Computed values

formula; symmetry; system; functional; remark; defect formation enthalpy with the Fermi energy at midgap [eV]
CuTiPSe5; P-1, No. 2; Nb(Ti), Wyckoff position 2i (0.23, 0.5, 0.5), at the chemical potential limit that most favours the defect; r²SCAN+rVV10 with HSE06 band edges; -; 0.19
La2S3; Pnma; Sm on La's site, site 4c at 0.26 0.25 0.96, in the growth that favours it most; r²SCAN+rVV10 with HSE06 band edges; -; 0.07
ZnAs2O4; P21/c, No. 14; Zn(i), growth conditions giving the lowest defect formation energy; r²SCAN+rVV10 with HSE06 band edges; further charges may be stable; 2.93
K2GeAs2; Ibam; K vacancy, in the growth that favours it most; r²SCAN+rVV10 with HSE06 band edges; further charges may be stable; 0.84
InGa3O6; P-1, No. 2; F(O), Wyckoff position 2i (0.24, 0.32, 0.4), at the chemical potential limit that most favours the defect; r²SCAN with HSE06 band edges; further charges may be stable; -0.94
tetragonal chalcocite (Cu2S); -; N(S), growth conditions giving the lowest defect formation energy; r²SCAN with HSE06 band edges; -; 3.12
Sr2DyNbO6; P21/c; Eu on Dy's site, in the growth that favours it most; r²SCAN with HSE06 band edges; -; -0.05
NdGa3(BO3)4; R32, No. 155; Be(B), Wyckoff 9e, fractional coordinates (0.44, 0, 0.5), defect formation energy minimized over allowed chemical potentials; r²SCAN with HSE06 band edges; further charges may be stable; 0.52
beta-B2O3; -; Vac(O), Wyckoff 4a (0, 0.25, 0.93), at the chemical potential limit that most favors the defect; r²SCAN with HSE06 band edges; further charges may be stable; 2.14
BaLa2PtO5; P4/mbm; Pt vacancy, in the growth that favours it most; r²SCAN with HSE06 band edges; further charges may be stable; 0.03
chalcopyrite ZnGeAs2; I-42d, No. 122; Li(Zn), growth conditions giving the lowest defect formation energy; r²SCAN with HSE06 band edges; -; 0.23
SiN2; Pa-3, No. 205; S(N), host decomposition products as atomic reservoirs; r²SCAN with HSE06 band edges; -; 5.29
alpha-Al2O3; R-3c, No. 167; Cl(O), growth conditions giving the lowest defect formation energy; r²SCAN with HSE06 band edges; further charges may be stable; 3.11
anorpiment (As2S3); -; Sn(As), Wyckoff position 2i (0.06, 0.14, 0.33), at the chemical potential limit that most favours the defect; r²SCAN+rVV10 with HSE06 band edges; -; 0.77
AlTaO4; C2/m; O vacancy, site 4i at 0.14 0 0.03, in the growth that favours it most; r²SCAN with HSE06 band edges; further charges may be stable; 0.43
olivine-type Mg2SiS4; Pnma, No. 62; Al(Mg), Wyckoff 4a (0, 0, 0), at the chemical potential limit that most favors the defect; r²SCAN with HSE06 band edges; further charges may be stable; 0.32
La2MgPtO6; P21/c; Pt vacancy, in the growth that favours it most; r²SCAN with HSE06 band edges; further charges may be stable; 1.47
CdZnGe2P4; I-4, No. 82; Al(Zn), growth conditions giving the lowest defect formation energy; r²SCAN with HSE06 band edges; further charges may be stable; 0.23
Ti2Pd2AlSb; I-42d, No. 122; Se(Sb), growth conditions giving the lowest defect formation energy; r²SCAN with HSE06 band edges; further charges may be stable; 1.56
Li7TaO6; R3, No. 146; H(i), growth conditions giving the lowest defect formation energy; r²SCAN with HSE06 band edges; -; 0.45
RbZn2(HPO4)(PO4); P-1, No. 2; H(i), growth conditions giving the lowest defect formation energy; r²SCAN with HSE06 band edges; -; 1.22
PrErH2Cl4; P-6m2, No. 187; Vac(H), Wyckoff position 1f (2/3, 1/3, 0.5), in equilibrium with the host's decomposition products; r²SCAN+rVV10 with HSE06 band edges; further charges may be stable; -0.29
Ag2Ga2Te3Se; C2; Ga on Ag's site, in the growth that favours it most; r²SCAN+rVV10 with HSE06 band edges; further charges may be stable; 1.43
BaWTeO5F2; P21/c, No. 14; Vac(O), Wyckoff 4e, fractional coordinates (0.29, 0.51, 0.41), defect formation energy minimized over allowed chemical potentials; r²SCAN with HSE06 band edges; further charges may be stable; 1.00
zinc-blende GaP; F-43m, No. 216; Dy(Ga), growth conditions giving the lowest defect formation energy; r²SCAN with HSE06 band edges; further charges may be stable; 2.58
zinc-blende GeSi; -; Y(Ge), growth conditions giving the lowest defect formation energy; r²SCAN with HSE06 band edges; -; 4.01
YCo3O6; C2/m, No. 12; H(i), host decomposition products as atomic reservoirs; r²SCAN with HSE06 band edges; -; 1.72
CaAl2O4; P21/m, No. 11; O(i), growth conditions giving the lowest defect formation energy; r²SCAN with HSE06 band edges; further charges may be stable; 2.33
ZnZrNb2O8; P2, No. 3; N(O), Wyckoff 2e, fractional coordinates (0.28, 0.8, 0.81), defect formation energy minimized over allowed chemical potentials; r²SCAN with HSE06 band edges; further charges may be stable; 2.11
Sc2Te3; Fddd; Te vacancy, site 32h at 0.12 0.37 0.54, in the growth that favours it most; r²SCAN+rVV10 with HSE06 band edges; further charges may be stable; 1.80
MnAlSi; I4mm, No. 107; H(i), growth conditions giving the lowest defect formation energy; r²SCAN with HSE06 band edges; -; 1.44
Ba2AlNbO6; Fm-3m, No. 225; N(O), growth conditions giving the lowest defect formation energy; r²SCAN with HSE06 band edges; -; 1.75